First-principles data

r²SCAN run on GaCr3HfSe8 in R3m finished: rms displacement along one axis at 298 K (Ga) = 0.089 Å, rms displacement along one axis at 298 K (Cr) = 0.086 Å, rms displacement along one axis at 298 K (Hf) = 0.094 Å, rms displacement along one axis at 298 K (Se) = 0.089 Å
r²SCAN run on Mo6Co7 in R-3m finished: rms displacement along one axis at 298 K (Mo) = 0.069 Å, rms displacement along one axis at 298 K (Co) = 0.066 Å
r²SCAN+rVV10 run on Be2 Mg1 Te3 in #9 finished: rms displacement along one axis at 298 K (Mg) = 0.118 Å, rms displacement along one axis at 298 K (Be) = 0.111 Å, rms displacement along one axis at 298 K (Te) = 0.098 Å
r²SCAN+rVV10 run on Al1 Ge1 P1 Sr2 in #11 finished: rms displacement along one axis at 298 K (Sr) = 0.111 Å, rms displacement along one axis at 298 K (Al) = 0.105 Å, rms displacement along one axis at 298 K (Ge) = 0.111 Å, rms displacement along one axis at 298 K (P) = 0.101 Å
r²SCAN run on Ge3 Ni5 in #15 finished: rms displacement along one axis at 298 K (Ni) = 0.089 Å, rms displacement along one axis at 298 K (Ge) = 0.083 Å
r²SCAN run on F1 Ga1 O1 in #92 finished: rms displacement along one axis at 298 K (Ga) = 0.078 Å, rms displacement along one axis at 298 K (O) = 0.086 Å, rms displacement along one axis at 298 K (F) = 0.100 Å
r²SCAN run on B2 Bi1 Ca1 Ga1 O7 in #35 finished: rms displacement along one axis at 298 K (Ca) = 0.078 Å, rms displacement along one axis at 298 K (Bi) = 0.082 Å, rms displacement along one axis at 298 K (Ga) = 0.063 Å, rms displacement along one axis at 298 K (B) = 0.069 Å, rms displacement along one axis at 298 K (O) = 0.081 Å
r²SCAN run on Co1 Ga2 Se4 in #82 finished: rms displacement along one axis at 298 K (Co) = 0.101 Å, rms displacement along one axis at 298 K (Ga) = 0.101 Å, rms displacement along one axis at 298 K (Se) = 0.099 Å
r²SCAN+U run on Cs2 F4 V1 in #139 finished: rms displacement along one axis at 298 K (Cs) = 0.120 Å, rms displacement along one axis at 298 K (V) = 0.089 Å, rms displacement along one axis at 298 K (F) = 0.122 Å
r²SCAN run on C15 TaCo₂ finished: rms displacement along one axis at 298 K (Ta) = 0.071 Å, rms displacement along one axis at 298 K (Co) = 0.061 Å
r²SCAN+rVV10 run on Cd2Sn2AsP3 in C2 finished: rms displacement along one axis at 298 K (Cd) = 0.126 Å, rms displacement along one axis at 298 K (Sn) = 0.101 Å, rms displacement along one axis at 298 K (As) = 0.105 Å, rms displacement along one axis at 298 K (P) = 0.104 Å
r²SCAN run on Mg3 N3 W1 in #63 finished: rms displacement along one axis at 298 K (Mg) = 0.071 Å, rms displacement along one axis at 298 K (W) = 0.057 Å, rms displacement along one axis at 298 K (N) = 0.066 Å
r²SCAN run on O1 S2 Tm2 in #14 finished: rms displacement along one axis at 298 K (Tm) = 0.074 Å, rms displacement along one axis at 298 K (O) = 0.076 Å, rms displacement along one axis at 298 K (S) = 0.082 Å
r²SCAN run on Ca6 O8 Ti1 in #225 finished: rms displacement along one axis at 298 K (Ca) = 0.074 Å, rms displacement along one axis at 298 K (Ti) = 0.062 Å, rms displacement along one axis at 298 K (O) = 0.074 Å
r²SCAN run on FeNi3 in P63/mmc finished: rms displacement along one axis at 298 K (Fe) = 0.066 Å, rms displacement along one axis at 298 K (Ni) = 0.064 Å
r²SCAN run on hexagonal Gd₂O₃ in #164 finished: rms displacement along one axis at 298 K (Gd) = 0.071 Å, rms displacement along one axis at 298 K (O) = 0.089 Å
r²SCAN+rVV10 run on Hg1 Mg1 Se2 in #160 finished: rms displacement along one axis at 298 K (Mg) = 0.142 Å, rms displacement along one axis at 298 K (Hg) = 0.204 Å, rms displacement along one axis at 298 K (Se) = 0.145 Å
r²SCAN+U run on Cr1 Cs2 F6 K1 in #225 finished: rms displacement along one axis at 298 K (Cs) = 0.129 Å, rms displacement along one axis at 298 K (K) = 0.109 Å, rms displacement along one axis at 298 K (Cr) = 0.090 Å, rms displacement along one axis at 298 K (F) = 0.140 Å
r²SCAN run on Ba3 Bi2 O16 P4 in #15 finished: rms displacement along one axis at 298 K (Ba) = 0.099 Å, rms displacement along one axis at 298 K (Bi) = 0.099 Å, rms displacement along one axis at 298 K (P) = 0.089 Å, rms displacement along one axis at 298 K (O) = 0.120 Å
r²SCAN run on CaCo2As2 in I4/mmm finished: rms displacement along one axis at 298 K (Ca) = 0.089 Å, rms displacement along one axis at 298 K (Co) = 0.079 Å, rms displacement along one axis at 298 K (As) = 0.075 Å
r²SCAN run on Ba1 Cr2 O8 Zn1 in #148 finished: rms displacement along one axis at 298 K (Ba) = 0.107 Å, rms displacement along one axis at 298 K (Zn) = 0.095 Å, rms displacement along one axis at 298 K (Cr) = 0.083 Å, rms displacement along one axis at 298 K (O) = 0.109 Å
r²SCAN run on As1 Ce1 Rh1 in #62 finished: rms displacement along one axis at 298 K (Ce) = 0.091 Å, rms displacement along one axis at 298 K (Rh) = 0.118 Å, rms displacement along one axis at 298 K (As) = 0.103 Å
r²SCAN run on Al2 Si2 Y1 in #164 finished: rms displacement along one axis at 298 K (Y) = 0.080 Å, rms displacement along one axis at 298 K (Al) = 0.089 Å, rms displacement along one axis at 298 K (Si) = 0.081 Å
r²SCAN+rVV10 run on Cs1 Rb1 Se1 Te1 in #156 finished: rms displacement along one axis at 298 K (Cs) = 0.174 Å, rms displacement along one axis at 298 K (Rb) = 0.186 Å, rms displacement along one axis at 298 K (Te) = 0.177 Å, rms displacement along one axis at 298 K (Se) = 0.174 Å
r²SCAN+rVV10 run on Cd(H2PO4)2·2H2O in P21/c finished: rms displacement along one axis at 298 K (Cd) = 0.109 Å, rms displacement along one axis at 298 K (H) = 0.169 Å, rms displacement along one axis at 298 K (P) = 0.109 Å, rms displacement along one axis at 298 K (O) = 0.139 Å
r²SCAN+rVV10 run on Bi2 F12 Zn1 in #2 finished: rms displacement along one axis at 298 K (Bi) = 0.103 Å, rms displacement along one axis at 298 K (Zn) = 0.111 Å, rms displacement along one axis at 298 K (F) = 0.137 Å
r²SCAN+U run on K2 Li1 Mn1 O4 in #12 finished: rms displacement along one axis at 298 K (K) = 0.132 Å, rms displacement along one axis at 298 K (Li) = 0.121 Å, rms displacement along one axis at 298 K (Mn) = 0.090 Å, rms displacement along one axis at 298 K (O) = 0.128 Å
r²SCAN+rVV10 run on K2LaBiTe4 in P2/m finished: rms displacement along one axis at 298 K (K) = 0.146 Å, rms displacement along one axis at 298 K (La) = 0.112 Å, rms displacement along one axis at 298 K (Bi) = 0.126 Å, rms displacement along one axis at 298 K (Te) = 0.114 Å
r²SCAN+U run on Fe1 La3 O6 in #36 finished: rms displacement along one axis at 298 K (La) = 0.073 Å, rms displacement along one axis at 298 K (Fe) = 0.074 Å, rms displacement along one axis at 298 K (O) = 0.090 Å
r²SCAN run on KMgP in P4/nmm finished: rms displacement along one axis at 298 K (K) = 0.137 Å, rms displacement along one axis at 298 K (Mg) = 0.100 Å, rms displacement along one axis at 298 K (P) = 0.096 Å
r²SCAN run on β-NaFeO2-type MgSnN₂ finished: rms displacement along one axis at 298 K (Mg) = 0.074 Å, rms displacement along one axis at 298 K (Sn) = 0.063 Å, rms displacement along one axis at 298 K (N) = 0.072 Å
r²SCAN run on PdSn4 in Ccce finished: rms displacement along one axis at 298 K (Pd) = 0.099 Å, rms displacement along one axis at 298 K (Sn) = 0.113 Å